First-principles data

At the MACE-MPA-0 (machine-learned potential) level, CoNiCu (P3m1, #156) shows a cell volume V (Z = 1) of 33.77 Å³.
At the MACE-MPA-0 (machine-learned potential) level, WTiCAl (R3m, #160) shows a cell volume V (hexagonal axes, Z = 3) of 164.9 Å³ and a volume per atom of 13.74 Å³.
According to r2SCAN meta-GGA, SrW4Ge (Pmm2, #25) has a cell volume V of 1602 Å³, a number of formula units Z of 13 and a volume per atom of 20.54 Å³.
At the r2SCAN meta-GGA level, Mg2Pd3Sb (P-3m1, #164) shows a cell volume V of 99.42 Å³ and a number of formula units Z of 1.
According to r2SCAN meta-GGA, Cs2TiP4O13 (P-1, #2) has a cell volume V of 638.8 Å³ and a number of formula units Z of 2.
According to r2SCAN meta-GGA, BaSnHf2O6 (Pmm2, #25) has a cell volume V of 143.0 Å³ and a number of atoms in the cell of 10.
At the r2SCAN meta-GGA level, Na2Be5P4 (P-4m2, #115) shows a cell volume V (Z = 1) of 159.3 Å³.
According to PET-OMat-S (machine-learned potential), hcp Au (P63/mmc, #194) has a cell volume V (2 atoms) of 35.95 Å³.